DFT results

DFT (PBEsol) gives ordered In0.8Al0.2P (#44) a lowest ω_opt(Γ) (< 0 if imaginary) of 55.19 1/cm.

DFT (PBEsol) predicts that Pd3NbTa (#63) (on the lattice of TaNbAu3) has a lowest ω_opt(Γ) (< 0 if imaginary) of 64.16 1/cm.

DFT (PBEsol) predicts that PdNb2Zr2 (#139) has a lowest ω_opt(Γ) (< 0 if imaginary) of 82.37 1/cm, a phonon-limited basal-plane resistivity at 300 K of 24.00 μΩ·cm, a phonon-limited resistivity along the c axis at 300 K of 36.68 μΩ·cm, a λ of 0.555 and an electron mean free path (EMFP) at 300 K of 4.075 nm.

PET-OMat-S (machine-learned potential) gives TaWTi2C4 (Pmm2) a lowest ω_opt(Γ) (< 0 if imaginary) of 121.7 1/cm.

SG4 predicts that CuKC2 (#123) has a lowest ω_opt(Γ) (< 0 if imaginary) of 58.78 1/cm, a mean electronic dielectric constant ε∞ of 3.877 and a long-wavelength refractive index n∞ averaged over polarisation directions of 1.969.

HSE06 hybrid DFT predicts that AlNi3Ti2 (#123) (on the lattice of Ti2Ru3Al) has a lowest ω_opt(Γ) (< 0 if imaginary) of 83.00 1/cm.

r²SCAN+D3(BJ) gives perfluoroethylene (#14) (at 4 GPa) a lowest ω_opt(Γ) (< 0 if imaginary) of 85.31 1/cm.

r2SCAN meta-GGA predicts that SnLa2BaO6 (#146) has a lowest ω_opt(Γ) (< 0 if imaginary) of 82.84 1/cm, a mean electronic dielectric constant ε∞ of 4.021, a long-wavelength refractive index n∞ averaged over polarisation directions of 2.005 and an optical anisotropy Δn (ne − no) of -0.070.

HSE06 hybrid DFT predicts that B19 TiAu (Pmma) (-3% biaxial strain in the (100) plane) has a lowest ω_opt(Γ) (< 0 if imaginary) of 82.32 1/cm.

rVV10 gives GaSb3Se3Te3 (Pm) a lowest ω_opt(Γ) (< 0 if imaginary) of -43.71 1/cm.

DFT (PBEsol) predicts that Mg3K2GeP4 (#21) has a lowest ω_opt(Γ) (< 0 if imaginary) of 60.39 1/cm.

DFT (PBEsol) predicts that CuNi7 (#225) (on the lattice of Pd7Cu) has a lowest ω_opt(Γ) (< 0 if imaginary) of 71.88 1/cm.